Simulation summary

BaMnP2Se8 (P-3, No. 147) by r²SCAN+rVV10 -> second-order elastic constant C15 -4.6 GPa
AgHg2InSe4 (I-42m, No. 121), biaxially strained by -1% in the (001) plane by HISS -> volume per atom 28.1 A^3/atom
BiO3Y (Pnma, No. 62), evaluated at temperature T = 600 K by r2SCAN meta-GGA -> lattice thermal conductivity κ_L of an individual 100 nm crystallite along the a axis 2.0 W/mK, lattice thermal conductivity along the b axis within a single 100 nm grain 2.1 W/mK, single-grain lattice thermal conductivity κ_l (c axis, 100 nm grain) 2.0 W/mK
AlGa2InSb4 (P-42m, No. 111) by DFT (PBEsol) -> volume per atom 30.1 A^3/atom
P (P-3m1) by r²SCAN + SOC -> spin-splitting energy ΔE (VB) 0.00 meV, spin-splitting parameter α of the valence band 0.00 eV Å, spin splitting Δ_CB 0.00 meV, spin-splitting strength α in the conduction band 0.00 eV Å
triclinic In4Sn3O12(001) deposited on rhombohedral TlErS2(0001) by r²SCAN+rVV10 -> interface separation energy 0.54 J/m^2, minimum interfacial distance 2.38 Å, interfacial dipole energy 1.17 eV
BaPd5 (P6/mmm), (0001) surface, ending in half a plane of BaPd2 over 3 Pd by r2SCAN meta-GGA -> surface energy γ 1.49 J/m^2
TaRu5Si4 (P4/mmm) by DFT (PBEsol) (remark: doubtful) -> frequency of the lowest Γ-point optical mode (negative values denote imaginary frequencies) 40.93 1/cm
Ag2As3CuSr3 (R32, No. 155), biaxially strained by -3% in the (10-10) plane by PET-OMAD-S (machine-learned potential) -> frequency of the lowest Γ-point optical mode (negative values denote imaginary frequencies) 60.16 1/cm
half-Heusler MgPtSb by r2SCAN meta-GGA -> unit-cell edge length a 6.293 Å, ρ_calc 9.093 g/cm3, ⟨d_NN⟩ 2.725 Å, mean separation ⟨d⟩ between platinum and its 8 closest neighbors 2.725 Å; vs lab value: a = 6.263 Å (filled zincblende type)
Ga2GeSe (I-42d, No. 122), Ge_Ga by HSE06 hybrid DFT -> (+/0) defect level above the top of the valence band 1.20 eV, (+/0) defect level below the bottom of the conduction band 0.00 eV
InP/In0.75Al0.25As0.6875P0.3125 on InP(001) by HSE06 + SOC -> conduction-band edge of In0.75Al0.25As0.6875P0.3125 above that of InP 0.016 eV, valence-band edge of InP above that of In0.75Al0.25As0.6875P0.3125 -0.230 eV, calculated E_g(InP) 1.384 eV, calculated E_g(In0.75Al0.25As0.6875P0.3125) 1.170 eV
Mo3S8Ta (Imm2, No. 44) by r²SCAN+rVV10 -> ρ_calc 5.465 g/cm3, ⟨d_NN⟩ 2.415 Å, unit-cell edge length a 3.219 Å, lattice constant b 24.55 Å, lattice parameter c 5.577 Å, ⟨d⟩ from the S site to its 3 NNs 2.420 Å
Ag12La (I4/mmm, No. 139) by r2SCAN meta-GGA -> width of the hyperbolic region 0.00 eV, absorptive part ε_2 of the interband dielectric function averaged from 800 to 2500 nm 61
Pd5ZnZr6 (P-1, No. 2) by r2SCAN meta-GGA -> shortest Zr–Pd distance 2.72 Å, shortest Zr–Zn distance 2.85 Å
Pd6PtAg (P4/mmm) by r2SCAN meta-GGA -> platinum site moment 0.48 μB
AlMgY2 (P4/mmm, No. 123) by DFT (PBEsol) -> DOS near E_F (about ±0.2 eV) 0.681 states/eV per atom, mean Fermi velocity ⟨v_F⟩ 2.933 10⁵ m/s, Voigt–Reuss–Hill shear modulus 32.68 GPa, VRH-averaged elastic modulus E 81.84 GPa, elastic constant C11 76.51 GPa, elastic constant C12 43.31 GPa
MnGeOSe (P4/nmm) by r²SCAN+rVV10 -> paramagnetic Curie temperature θ_p -350 K
aluminium arsenide, (110) plane strained biaxially by +1.5%, remaining dimensions unchanged by r2SCAN meta-GGA -> elastic strain energy 5.798 meV per atom, average in-plane stress (σ_xx + σ_yy)/2 (tensile > 0) 2.624 GPa
Y2B6O10(OH)4·H2O (C2/c, No. 15) by r²SCAN+rVV10 -> volume per atom 8.8 A^3/atom
NbRu5Zr4 (P4/mmm, No. 123) by r2SCAN meta-GGA -> shortest Nb–Ru distance 2.76 Å, shortest Zr–Ru distance 2.80 Å
BSF (P21/m) by r²SCAN+rVV10 -> Pugh's ratio B/G 1.84, longitudinal wave speed c_L 4.08 km s⁻¹, shear sound velocity 2.29 km s⁻¹, v_m 2.55 km s⁻¹, Debye temperature T_D 309 K, minimum lattice thermal conductivity 0.80 W/mK
Ba2N3Np (Cmme, No. 67) by r2SCAN meta-GGA -> average Ba Bader charge 1.39 e, average Np Bader charge 1.76 e, average N Bader charge -1.51 e
HfTaPt10 (C2/m) by HSE06 hybrid DFT -> volume per atom 15.6 A^3/atom
CuNiY2 (P2_1/m, No. 11) by r2SCAN meta-GGA -> imaginary part of the dielectric constant due to interband transitions at 0.5 eV 52, imaginary part of the dielectric constant due to interband transitions at 0.75 eV 52, imaginary part of the dielectric constant due to interband transitions at 1 eV 34, imaginary part of the dielectric constant due to interband transitions at 1.25 eV 28, imaginary part of the dielectric constant due to interband transitions at 1.5 eV 21, imaginary part of the dielectric constant due to interband transitions at 2 eV 17
hcp Sc (P63/mmc) by BLYP -> elastic constant C33 96.6 GPa, elastic constant C44 28.7 GPa, elastic constant C66 30.3 GPa; vs lab value: C33 = 106.9 GPa (hcp, single crystal, 298 K), C44 = 27.2 GPa (α, close-packed hexagonal, single crystal, 300 K), C66 = 29.8 GPa (hcp, 300 K)
BaIn2P2 (P6_3/mmc, No. 194), neutral V_In by r2SCAN meta-GGA -> change in net spin moment caused by a single vacancy 0.00 μB
CuHf5Rh4 (P4/mmm, No. 123) by r2SCAN meta-GGA -> position of the reflectivity dip 440 nm, R at the reflectance dip 29 %
Ni2NpSn2 (I4/mmm, No. 139) by PBEsol+SOC -> calculated band gap 0.00 eV
CdLi2SiTe4 (P1, No. 1) by DFT (PBEsol) -> E_form -0.42 eV per atom
body-centered tetragonal indium metal by revPBE -> G_iso 4.12 GPa, effective isotropic Young modulus Y 11.9 GPa, ν (polycrystalline) 0.439, elastic constant C11 41.2 GPa, elastic constant C12 23.8 GPa, elastic constant C13 31.1 GPa; vs lab value: shear modulus = 3.73 GPa (face-centred tetragonal), Young's modulus = 10.8 GPa (face-centred tetragonal), Poisson's ratio = 0.45 (cast), C11 = 45.2 GPa (tetragonal, single crystal), C12 = 40 GPa (single crystal), C13 = 40.5 GPa (single crystal, 293 K)
Cu2Ga2SSe3(110) surface (C2, No. 5), Cu termination above Se, from the bulk band edges by HSE06 hybrid DFT -> CBM depth below vacuum 4.11 eV